First-principles data

DFT (r2SCAN) predicts that CaCuZnMnSe4 (Pc) has a volume of the conventional unit cell of 403.5 Å³ and a number of atoms in the cell of 16.
GFN1-xTB (tight binding) gives Pb5STe4 (R-3m) a volume of the conventional unit cell (hexagonal axes) of 856.9 Å³ and a number of formula units Z of 3.
DFT (r2SCAN) gives Cu2GaAlSe4 (I-4) a volume of the conventional unit cell of 347.4 Å³ and a number of formula units Z of 2.
PET-OMAD-S (machine-learned potential) gives Li7Zn (P-6m2) a volume of the conventional unit cell of 140.8 Å³ and a number of atoms in the cell of 8.
DFT-PBEsol predicts that Zr2Ir3In2 (R-3m) has a volume of the conventional unit cell (hexagonal axes) of 393.8 Å³ and a number of atoms in the cell of 21.
DFT (r2SCAN) predicts that Mg3TiPt2 (Fd-3m) has a volume of the conventional unit cell of 1712 Å³, a number of formula units Z of 16 and a volume per atom of 17.83 Å³.
r2SCAN+U+rVV10 predicts that LiMnTcBr6 (P312) has a volume of the conventional unit cell of 231.9 Å³ and a number of formula units Z of 1.
rev-vdW-DF2 gives SnMoS4 (P3m1) a volume of the conventional unit cell (6 atoms) of 122.5 Å³.
DFT (LDA) predicts that Cr (Im-3m) has a volume of the conventional unit cell (2 atoms) of 21.72 Å³.
MACE-MPA-0 (machine-learned potential) gives Ta3NbW2Cu2 (Pmm2) a volume of the conventional unit cell (8 atoms) of 129.5 Å³.
r2SCAN+U predicts that Li2NiMnO4 (P2/c) has a volume of the conventional unit cell of 137.6 Å³ and a number of atoms in the cell of 16.
SevenNet-l3i5+D3(BJ) (machine-learned potential) gives PbAl2ZrO6 (R32) a volume of the conventional unit cell (hexagonal axes) of 313.9 Å³ and a number of atoms in the cell of 30.
DFT-PBEsol gives LaMnZn2 (P4/mmm) a volume of the conventional unit cell of 73.48 Å³, a number of formula units Z of 1 and a volume per atom of 18.37 Å³.
DFT (LDA) gives rock-salt InSe (Fm-3m) a volume of the conventional unit cell of 191.0 Å³, a number of atoms in the cell of 8 and a volume per atom of 23.87 Å³.
SevenNet-0 (machine-learned potential) gives RbLiZnSe2 (I-4m2) a volume of the conventional unit cell (Z = 2) of 254.9 Å³ and a volume per atom of 25.49 Å³.
DFT (r2SCAN) predicts that Ca2MgPt3Ge4 (P-4m2) has a volume of the conventional unit cell (Z = 1) of 192.4 Å³.